First-principles data

We ran r2SCAN shifted to the HSE06 gap on AgF6Mg (space group P-31c, #163) and found that its computed offset of the absorption onset above the band gap is 0.08 eV, its direct absorption edge (α = 10 μm⁻¹) is 2.52 eV, its direct-transition absorption coefficient α(589 nm) is 0.00 per μm and its ideal PCE at 0.5 μm absorber thickness (direct transitions only) is 13.8 %.
When 12R-PbI2 (space group R-3m) is calculated with r2SCAN shifted to the HSE06 gap with spin–orbit coupling, the computed offset of the absorption onset above the band gap is 0.05 eV, the direct absorption edge (α = 10 μm⁻¹) is 2.69 eV, the direct-transition absorption coefficient α(589 nm) is 0.92 per μm and the ideal PCE at 0.5 μm absorber thickness (direct transitions only) is 19.6 %.
When CuNa4O8Pd3 (space group C2/m, #12) is calculated with r2SCAN shifted to the HSE06 gap, the computed offset of the absorption onset above the band gap is 0.37 eV, the direct absorption edge (α = 10 μm⁻¹) is 2.91 eV, the direct-transition absorption coefficient α(589 nm) is 0.00 per μm and the ideal PCE at 0.5 μm absorber thickness (direct transitions only) is 8.9 %.
When FRhSe (space group P3m1, #156) is calculated with r2SCAN+rVV10 shifted to the HSE06 gap, the computed offset of the absorption onset above the band gap is 1.04 eV, the direct absorption edge (α = 10 μm⁻¹) is 2.90 eV, the direct-transition absorption coefficient α(589 nm) is 0.00 per μm and the ideal PCE at 0.5 μm absorber thickness (direct transitions only) is 4.1 %.
We ran r2SCAN shifted to the HSE06 gap on As3LaSi (space group Pna21, #33) and found that its computed offset of the absorption onset above the band gap is 0.85 eV, its direct absorption edge (α = 10 μm⁻¹) is 1.89 eV, its direct-transition absorption coefficient α(589 nm) is 13 per μm and its ideal PCE at 0.5 μm absorber thickness (direct transitions only) is 4.0 %.
When As6Er2Sr3U (space group C2/m, #12) is calculated with r2SCAN+rVV10 shifted to the HSE06 gap (remark: 4f levels left out), the computed offset of the absorption onset above the band gap is 0.06 eV, the direct absorption edge (α = 10 μm⁻¹) is 1.76 eV, the direct-transition absorption coefficient α(589 nm) is 28 per μm and the ideal PCE at 0.5 μm absorber thickness (direct transitions only) is 31.2 %.
When Bi2S5Te (space group Cmcm, #63) is calculated with r2SCAN+rVV10 shifted to the HSE06 gap, the computed offset of the absorption onset above the band gap is 0.24 eV, the direct absorption edge (α = 10 μm⁻¹) is 0.98 eV and the ideal PCE at 0.5 μm absorber thickness (direct transitions only) is 19.1 %.
When SnGeI4 (space group P2/m) is calculated with r2SCAN+rVV10 shifted to the HSE06 gap, the computed offset of the absorption onset above the band gap is 0.29 eV, the direct absorption edge (α = 10 μm⁻¹) is 2.98 eV, the direct-transition absorption coefficient α(589 nm) is 0.00 per μm and the ideal PCE at 0.5 μm absorber thickness (direct transitions only) is 10.1 %.
When AuBiS2 (space group Cm, #8) is calculated with r2SCAN shifted to the HSE06 gap with spin–orbit coupling, the computed offset of the absorption onset above the band gap is 0.23 eV, the direct absorption edge (α = 10 μm⁻¹) is 1.71 eV, the direct-transition absorption coefficient α(589 nm) is 24 per μm and the ideal PCE at 0.5 μm absorber thickness (direct transitions only) is 26.2 %.
When As4Hf3Ni4 (space group I-42m, #121) is calculated with r2SCAN shifted to the HSE06 gap, the computed offset of the absorption onset above the band gap is 0.45 eV, the direct absorption edge (α = 10 μm⁻¹) is 1.60 eV, the direct-transition absorption coefficient α(589 nm) is 31 per μm and the ideal PCE at 0.5 μm absorber thickness (direct transitions only) is 17.1 %.
We ran r2SCAN+U shifted to the HSE06 gap on Cl2F4MoRb2 (space group C2/m, #12) and found that its computed offset of the absorption onset above the band gap is 0.16 eV, its direct absorption edge (α = 10 μm⁻¹) is 5.71 eV, its direct-transition absorption coefficient α(589 nm) is 0.00 per μm and its ideal PCE at 0.5 μm absorber thickness (direct transitions only) is 1.0 %.
We ran r2SCAN+U+rVV10 shifted to the HSE06 gap on Br6CsInV (space group P312, #149) and found that its computed offset of the absorption onset above the band gap is 0.20 eV, its direct absorption edge (α = 10 μm⁻¹) is 2.91 eV, its direct-transition absorption coefficient α(589 nm) is 0.00 per μm and its ideal PCE at 0.5 μm absorber thickness (direct transitions only) is 4.6 %.